HSE06 hybrid DFT run on Pb3O4 (space group P42/mbc), -2% biaxial strain in the (100) plane finished: calculated bandgap = 2.15 eV; vs experiment: unstrained Pb3O4 (P42/mbc): band gap = 2.1 eV (diffuse reflectance spectroscopy)
HSE06 hybrid DFT run on Ag₂CrF₈ (space group P1̄) finished: calculated bandgap = 1.94 eV
vdW-DF3-opt1 run on LiHfRhSi (space group F-43m) finished: calculated bandgap = 1.72 eV
r2SCAN meta-GGA run on W₄Si₃ (space group P4/nmm) finished: average volume per atom = 14.3 Å3/atom
r2SCAN meta-GGA run on Ti₂WSi₂ (space group P4/mbm) finished: Re εr at 633 nm wavelength = 3.8, imaginary part of the dielectric constant at a wavelength of 633 nm = 19
Boltzmann equation in PET-MAD, on a structure that the potential relaxed and DFT didn't run on K₃NiH₄F (space group P4/mbm), temperature: 300 finished: MLIP-predicted mean relative line width of the phonon modes at 300 K from the Peierls-Boltzmann equation = 11.10 %
r2SCAN meta-GGA run on ScPt₅ (space group P6̄2m) finished: average Bader charge of Sc = 1.72 e, average Bader charge of Pt = -0.34 e
r2SCAN meta-GGA run on LaYSiPoO₄ (space group Pbcm) finished: bulk modulus K = 106 GPa
PBE0 run on alpha-Al₂O₃ (space group R3̄c), Sn at the Al position (SnAl) finished: charge-state transition level (+/-) referenced to the VBM = 6.21 eV
HSE06 hybrid DFT run on Cs₂HgTeBr₆ (space group Fm3̄m) finished: calculated bandgap = 0.00 eV
DFT (PBEsol) run on WC-type RuB, Bi at the Ru position (BiRu), 1 out of 18 finished: ΔE_sub = 6.60 eV
r2SCAN+rVV10 run on MoSeS/BiOBr bilayer finished: adhesion energy = 13.79 meV/Å², interlayer separation = 3.396 Å, interface dipole = 0.078 eV